Simulation summary

Task: estimate the r2SCAN + SOC result for hexagonal trisodium phosphide [P6_3/mmc, hexagonal] (remark: The undoped crystal's own electrons and holes change the coefficient by 10 μV/K or more up to 10¹⁸ per cm³ at 900 K, and the second set's often at heavier doping and lower temperature too. Those values hang on the gap, and on giving electrons and holes the same relaxation time. r2SCAN usually makes a gap too narrow. HSE06 gives these bands a gap of 1.08 eV).
Answer: intrinsic S_aa(600 K) -619 uV/K, intrinsic S_aa(900 K) -388 uV/K, Seebeck coefficient S_c of the undoped material at 600 K -770 uV/K and Seebeck coefficient S_c of the undoped material at 900 K -511 uV/K

Q: What does r2SCAN meta-GGA give for orthorhombic Sc3AlN [Cmmm, orthorhombic]?
A: The average interband dielectric loss factor ε″ over the 800–2500 nm band is 20.

Q: What does r2SCAN meta-GGA give for rhombohedral Zn3Cr3O8 [R-3m, rhombohedral]?
A: The fraction of the positive contribution to thermal expansion canceled by modes with negative Grüneisen parameters at room temperature (r2SCAN) is 0.00 %, the direction-averaged CLTE at room temperature (full QHA with r2SCAN) is 6.9 10⁻⁶/K and the thermoelastic relaxation strength Δ_TE (r²SCAN, T = 300 K) is 7.37 parts per thousand.

Task: estimate the r2SCAN meta-GGA result for Ca2RhGa7 [P-4m2].
Answer: ρλ along the worst axis 35.2 ×10⁻¹⁶ Ω m²

Task: estimate the r2SCAN meta-GGA result for Ti4Mo2C3Sb3 [C2/c].
Answer: average volume per atom 14.9 Å^3/atom

Q: What does r2SCAN meta-GGA give for Sr2Ag3Zn4Al [P-4m2]?
A: The ρλ along the worst axis is 23.0 ×10⁻¹⁶ Ω m².

Q: What does r2SCAN meta-GGA give for Tl2SnF6 [P-3m1]?
A: The energy above the convex hull is 0.0 meV per atom, the cohesive energy is 3.88 eV per atom, the ρ is 7.02 g/cc and the formation energy per atom including spin-orbit coupling is -2.416 eV per atom.

Q: What does r2SCAN with HSE06 band edges give for a V_Al center in cubic MgTiIrAl [F-43m, cubic] (in the growth that favours it most)?
A: The defect formation energy of the 0 charge state for E_F at the valence band edge is 2.71 eV, the defect formation energy of the -1 charge state for E_F at the valence band edge is 2.72 eV, the defect formation energy of the -2 charge state for E_F at the valence band edge is 2.76 eV and the defect formation energy of the -3 charge state for E_F at the valence band edge is 2.86 eV.

Task: estimate the r2SCAN+rVV10 result for monoclinic Ca3MgNi2 [C2/m, monoclinic].
Answer: Ni 3d electron count per atom (filled states) 9.1 and band center ε_3d − E_F of occupied Ni states -1.68 eV

Q: What does r2SCAN+rVV10 give for the TiN(100) [Fm-3m]/VB2(10-12) [P6/mmm] interface?
A: The interface separation energy is 3.50 J m⁻², the shortest distance across the interface is 1.97 Å and the Φ(TiN) − Φ(VB2) is -1.05 eV.

Q: What does DFT-LDA give for trigonal VSnS2Te2 [P3m1, trigonal]?
A: The net magnetic moment μ is 0.05 μ_B/atom.

Q: What does r2SCAN meta-GGA give for orthorhombic MgIrPt2 [Cmmm, orthorhombic]?
A: The average Bader volume of Mg is 5.0 Å³, the average Bader volume of Ir is 16.5 Å³ and the average Bader volume of Pt is 19.0 Å³.